DFT results

AsSe2 (P21) was studied in r²SCAN+rVV10, where its electron mass (along b) equals 0.19 m_e, its electron mass (at 13° from the normal to the bc plane) equals 1.4 m_e and its electron mass (at 13° from c) equals 1.8 m_e. Within r²SCAN+U and HSE06, V4Mo2O13 (P1, #1) (remark: signs depend on the cell's orientation) is found to have a piezoelectric strain coefficient (d31) of 0.2 pC/N, a piezoelectric strain coefficient (d32) of -2.1 pC/N, a piezoelectric strain coefficient (d33) of 4.8 pC/N, a piezoelectric strain coefficient (d34) of -5.9 pC/N, a piezoelectric strain coefficient (d35) of 8.4 pC/N and a piezoelectric strain coefficient (d36) of -3.1 pC/N. The (103) surface plane of Mn2Ni (I4/mmm, #139) was studied in r2SCAN meta-GGA, where its surface energy equals 1.66 J/m². Within HSE06 hybrid DFT, SrPb2O2Cl2 (C2/m, #12) is found to have a calculated layer band gap of 4.10 eV. Within r2SCAN meta-GGA, Sc4RuAl3 (P4/mmm, #123) is found to have a mean Bader basin volume (Sc) of 11.8 Å³, a mean Bader basin volume (Ru) of 25.1 Å³ and a mean Bader basin volume (Al) of 25.3 Å³. BaNbRhAs2 (I-4m2, #119) was studied in r2SCAN meta-GGA, where its permittivity at 633 nm (ε1) equals 14 and its permittivity at 633 nm (ε2) equals 10. HfZn (Pm-3m, #221) was studied in r2SCAN meta-GGA, where its states at the Fermi level equals 0.23 per eV per atom. Within HSE06 hybrid DFT, a randomly mixed alloy of PbTe1−xSex (x = 0.371) (Fm-3m, #225) is found to have a calculated gap bowing of 0.21 eV. BaPtBi (P-6m2) was studied in r²SCAN+rVV10, where its bulk modulus equals 57 GPa. TiTa2Mo (P4/mmm) was studied in r2SCAN meta-GGA, where its interband ε2 (3 eV) equals 19 and its interband ε2 (5 eV) equals 15. Ca2TaSbO7 (P-4m2, #115) was studied in r2SCAN meta-GGA, where its shear modulus equals 107 GPa and its Young's modulus equals 263 GPa. MnTi3O8 (P63mc, #186) was studied in r²SCAN+U, where its bulk over shear modulus equals 1.89, its longitudinal sound speed equals 7.88 km/s, its transverse sound speed equals 4.38 km/s, its mean sound speed equals 4.88 km/s, its Debye temperature equals 654 K and its minimum lattice thermal conductivity equals 1.9 W/(m K). Within HSE06+D3(BJ), VPt2S2Se4 (P3m1, #156) (FM state) is found to have a largest spin moment on one atom of 1.458 μB. CrTa2O5N (P1, #1) was studied in r²SCAN+U, where its energy above hull equals 45 meV/atom, its density equals 8.33 g/cm³ and its formation energy with spin-orbit coupling equals -2.612 eV/atom. Within r2SCAN meta-GGA, CeHf7O16 (P1, #1) (300 K) is found to have a frequency below which heat is carried (50%) of 53 cm-1 and a frequency below which heat is carried (90%) of 158 cm-1. Within r²SCAN with HSE06 band edges, interstitial H in KNa2O(OH) (I4mm, #107) (remark: further charges may be stable) is found to have a transition level above valence band (+1/-1) of 3.14 eV and a transition level below conduction band (+1/-1) of 0.70 eV. Within r²SCAN+rVV10 shifted to the HSE06 gap, AuInS2 (Ibam, #72) is found to have a refractive index at 589 nm (along a) of 2.81, a refractive index at 589 nm (along b) of 2.60 and a refractive index at 589 nm (along c) of 2.77. MgCd3Te4 (P-43m) was studied in r²SCAN+rVV10, where its mean linear thermal expansion (100 K) equals 1.9 ppm/K, its mean linear thermal expansion (200 K) equals 4.2 ppm/K, its mean linear thermal expansion (300 K) equals 4.8 ppm/K, its mean linear thermal expansion (400 K) equals 5.0 ppm/K, its mean linear thermal expansion (500 K) equals 5.1 ppm/K and its mean linear thermal expansion (700 K) equals 5.2 ppm/K. Cs2ZnCrS4 (Fddd, #70) was studied in r²SCAN+rVV10, where its energy above hull equals 38 meV/atom, its cohesive energy equals 3.56 eV/atom and its density equals 3.61 g/cm³. AuAsTe (Pca21, #29) was studied in r²SCAN+rVV10 and r²SCAN, where its strongest infrared line equals 223 cm-1, its strongest infrared line's intensity equals 21.1 km/mol, its total infrared intensity equals 76.5 km/mol and its highest polar longitudinal frequency equals 224 cm-1. V4Co2Ir3 (C2/m, #12) was studied in r2SCAN meta-GGA, where its plasma frequency equals 3.08 eV, its rms Fermi velocity equals 2.41 ×10⁵ m/s, its resistivity times mean free path equals 14.3 ×10⁻¹⁶ Ω m², its lowest plasma frequency equals 2.29 eV, its highest plasma frequency equals 3.94 eV and its resistivity times mean free path along best axis equals 8.69 ×10⁻¹⁶ Ω m². Within r2SCAN meta-GGA, Li5Tl2 (R-3m) is found to have a reflectance (450 nm) of 34 %, a reflectance (550 nm) of 60 %, a reflectance (633 nm) of 70 % and a reflectance (650 nm) of 71 %. Li4RhH4 (I4/m, #87) was studied in r2SCAN meta-GGA, where its electron phonon coupling lambda equals 0.32, its three lowest branches share of lambda equals 22 %, its superconducting temperature equals 0.00 K, its superconducting temperature anisotropic equals 0.14 K, its Sommerfeld coefficient with phonon enhancement equals 3.5 mJ/(K² mol of formula units) and its states of both spins at Fermi level equals 0.13 per eV per atom. Within r²SCAN+rVV10, rhombohedral diyttrium carbide (10-14) grown on cubic lanthanum hafnate (110) is found to have a shortest distance across of 2.17 Å and an interface dipole of 0.60 eV.